DFT results

* Ti₄BCl₆ (No. 113): r²SCAN+U total magnetic moment 0.00 μB per formula unit
* TiRu2Al5Si (C2): r²SCAN magnetic moment 0.00 μB per formula unit
* BeCu₂GeSe₄ (No. 121): r²SCAN magnetic moment 0.00 μB per formula unit
* MgNi2P2 (I4/mmm): r²SCAN total spin moment per formula unit 0.00 μB
* MgP₄Te (No. 4): r²SCAN+rVV10 magnetic moment 0.00 μB/formula unit
* AgZn2AlO4 (I-42m): r²SCAN net magnetic moment per formula unit 0.00 μB
* Ga₇ZnCa₂ (No. 115): r²SCAN total magnetic moment 0.00 μB/formula unit
* VZrS₃Se (No. 6): HSE06 (remark: another spin order may be lower) magnetic moment 1.00 μB per formula unit
* Zn4Te3Se (P-43m): HSE06+D3 total magnetic moment 0.00 μB per formula unit
* PtNi3O6 (R3): r²SCAN+rVV10 magnetic moment 0.00 μB per formula unit
* PbNi₂Gd₃ (No. 108): r²SCAN (remark: the magnetic order is undecided) total magnetic moment 0.00 μB/formula unit
* BaOs4As12 (Im-3): r²SCAN net moment 0.00 μB per formula unit
* ZrFeAs (Pnma): r²SCAN magnetic moment 0.00 μB/formula unit
* TiCr2Ag9 (P4/mmm): LDA (remark: another spin order may be lower) magnetic moment 10.95 μB/formula unit
* Ni₂PtFe₃ (No. 51): HSEsol (remark: another spin order may be lower) total spin moment per formula unit 11.10 μB
* Na3Ca2USe6 (C2/m): r²SCAN+rVV10 net magnetic moment 0.00 μB/formula unit